Computed values

* La3Cu3Sb4 (I-43d), +1.5% biaxial strain in the (110) plane: vdW-DF2 average volume per atom 28 A^3/atom
* RbBC4N4 (rubidium tetracyanoborate) (I41/a): HSE theoretical band gap 7.9 eV
* Li2HfTeO6 (R3): r²SCAN shifted to the HSE06 gap real part of the refractive index at 589 nm with the electric field perpendicular to c 1.93, real part of the refractive index for E ∥ c at 589 nm 1.94
* cubic thallium manganese trichloride: r²SCAN+U+rVV10 mean atoms-in-molecules (AIM) charge on Tl 0.81 e, mean atoms-in-molecules (AIM) charge on Mn 1.47 e, mean atoms-in-molecules (AIM) charge on Cl -0.76 e
* ScInAl2N4 (Cm): PBEsol on HSE06 bands + SOC isotropic average of the electron mobility at T = 300 K 74.54 cm² V⁻¹ s⁻¹
* Bi4FeS7 (C2/m): HSE theoretical direct band gap 1.80 eV
* P21 HfZrO4(001) [ferroelectric hafnia (100)] on I41/a CaMoO4(001): r²SCAN+rVV10 work of separation W_sep 2.20 J/m^2, shortest distance across the interface 2.23 Å, interface dipole 0.77 eV
* (0 0 1) Co7Al12 surface (P-1), Al termination above Al and Co: r²SCAN E_vac − E_F 4.6 eV
* RbSc5Te8 (C2/m): r²SCAN + SOC valence-band split-off energy 0.81 eV, valence-band spin splitting 0.00 meV, valence-band spin-splitting coefficient α 0.00 eV Å, spin splitting Δ_CB 0.00 meV, coefficient α of the linear-in-k spin splitting in the conduction band 0.00 eV Å
* BaAu2Si (R3m): r²SCAN average DOS within approximately ±0.2 eV of the Fermi level 0.484 states/eV per atom, mean Fermi velocity ⟨v_F⟩ 5.702 10⁵ m/s
* SrRh4As12 (Im-3): r²SCAN V_zz at the Sr nucleus 0.00 ×10²¹ V/m², V_zz at the Rh nucleus -1.17 ×10²¹ V/m², EFG asymmetry (Rh) 0.00, V_zz at the As nucleus -11.6 ×10²¹ V/m², EFG asymmetry (As) 0.42, absolute value of the nuclear quadrupole coupling constant of arsenic 87.3 MHz
* Ti4CoBi2 (I4/mcm), (101) surface, 6.5 Å film: LDA E_vac − E_F 3.9 eV